Simulation summary

InGaAlP3 in P3m1; LDA; formation energy -0.39 eV/atom
Mn2Co4GaSn in P4/mmm; r²SCAN; largest atomic moment 3.35 μB; magnetisation 1.15 T; size of the spin polarisation at Fermi level 10 %; lead of parallel spins over the best other order 50 meV per magnetic atom
Rh2MoO6 in P-31m, share: 30; HSE06 with 30% exact exchange; band gap by HSE06 with 30% exact exchange 1.07 eV
β-trisilicon tetranitride, +2% strain along the [0001] axis, no transverse cell relaxation; LDA; energy relative to the unstrained cell 6.844 meV/atom; uniaxial stress, positive in tension 10.40 GPa